Calculations on monoclinic Rb₂PbSnBr₆ (P2₁/c) with r2SCAN+rVV10 yield an energy above hull of 25 meV/atom, a cohesive energy of 3.09 eV/atom, a density of 4.47 g/cm³ and a formation energy with spin-orbit coupling of -1.344 eV/atom.
With r²SCAN, we obtain for triclinic ZnV₃O₈ (P1) an energy above hull of 57 meV/atom, a cohesive energy of 5.54 eV/atom and a density of 4.18 g/cm³.
With r2SCAN+rVV10, we obtain for Cs3Ce2PuSe6 (C2/m) an energy above hull of 1 meV/atom, a cohesive energy of 4.54 eV/atom and a density of 5.60 g/cm³.
Calculations on CrVO3 (P1) with r2SCAN+U yield an energy above hull of 5 meV/atom and a density of 5.05 g/cm³.